First-principles data

Pd3Ag (Pm-3m) was studied in r2SCAN meta-GGA, where its unit-cell volume equals 61.70 Å³, its number of atoms in the cell equals 4 and its volume per atom equals 15.43 Å³. Within DFT (PBEsol), Ti3GeC (Cmcm) is found to have a cell volume V of 270.8 Å³ and a number of formula units Z of 4. Within r²SCAN+U, CuFeSc2O5 (Pmn21) is found to have a cell volume (Z = 2) of 209.0 Å³ and a volume per atom of 11.61 Å³. Within HSE06 hybrid DFT, WMoF6 (P4/mmm) is found to have a unit cell volume of 136.7 Å³ and a number of formula units Z of 1. ZnHfWO6 (P-421m) was studied in r²SCANh, where its volume of the conventional unit cell (18 atoms) equals 207.7 Å³. LaYN2 (P4/mmm) was studied in DFT (PBE), where its unit cell volume equals 67.25 Å³ and its number of formula units Z equals 1. GdHCl (R-3m) was studied in r²SCAN+rVV10, where its unit-cell volume (hexagonal axes, Z = 6) equals 342.9 Å³. Within r2SCAN meta-GGA, Th2Zn (I4/mcm) is found to have a unit-cell volume of 322.9 Å³ and a number of atoms in the cell of 12.